DFT results

intermetallic TiTaRhPt (I$\bar{4}$m2) by r²SCAN -> energy above the ground-state hull 107 meV atom⁻¹, cohesive energy 6.61 eV atom⁻¹, DOS(E$_F$) 0.62 per eV per atom, γ$_{band}$ 5.84 mJ/(mol K²), theoretical density 14.1 g/cm^3, energy of formation including the spin-orbit interaction -0.674 eV atom⁻¹